Simulation summary

1. Cs2Cu2MgBr6 in C2/m: r2SCAN+rVV10 mean atomic volume 30.0 Å^3/atom
2. TiAl3-type Pd3In in I4/mmm, (110)-plane biaxial strain: -1%: HSE06 mean atomic volume 15.9 Å^3/atom